Crystal  Space group  Theory  Result
TaSi4N7  P63mc  r2SCAN meta-GGA  volume of the conventional unit cell 271.7 Å³; number of formula units Z 2
hexagonal Sb₂Te  P3̄m1, no. 164  r²SCAN+D4  cell volume V (9 atoms) 288.2 Å³; volume per atom 32.02 Å³
TaWV₂C₄  C2/m, no. 12  PET-OMat-S (machine-learned potential)  unit-cell volume (16 atoms) 160.0 Å³
NaLaZr2O6  Imm2  r2SCAN meta-GGA  cell volume 270.4 Å³; number of atoms in the cell 20; volume per atom 13.52 Å³
Ru₂NiCu₂  Immm, no. 71  DFT (PBEsol)  cell volume V 121.1 Å³; number of formula units Z 2; volume per atom 12.11 Å³
Mg₂Co  I4/mcm, no. 140  DFT (PBE)  unit cell volume 208.0 Å³; number of formula units Z 4
Al5As4Sb  I-4  HSE06 hybrid DFT  volume of the conventional unit cell 480.5 Å³; number of formula units Z 2
CaTb₃Y₁₂N₁₆  P4/mmm, no. 123  r2SCAN meta-GGA  cell volume V (64 atoms) 953.0 Å³; volume per atom 14.89 Å³
Ag₂Zn₃Ga₂  C2/m, no. 12  DFT (PBEsol)  cell volume (14 atoms) 219.4 Å³
gamma-Na₂UF₆  -  SevenNet-l3i5 (machine-learned potential)  cell volume V 262.5 Å³; number of formula units Z 2
Nb₂Si  I4/mcm, no. 140  r2SCAN meta-GGA  cell volume (Z = 4) 195.6 Å³
ordered Mg₀.₇₅Cd₀.₂₅H₂  Cmmm, no. 65  DFT (PBEsol)  unit cell volume (24 atoms) 249.9 Å³
NaLiCdO₂  P3m1, no. 156  r2SCAN meta-GGA  unit-cell volume 61.78 Å³; number of atoms in the cell 5
MgTl₂SiTe₂Se₂  C2, no. 5  PET-OMat-S (machine-learned potential)  unit cell volume (16 atoms) 499.2 Å³
RbPS₂  Cc, no. 9  MACE-MPA-0 (machine-learned potential)  conventional cell volume (Z = 4) 512.0 Å³; volume per atom 32.00 Å³
K₂SnSe₂  Pnma, no. 62  r2SCAN meta-GGA  unit cell volume (Z = 4) 691.4 Å³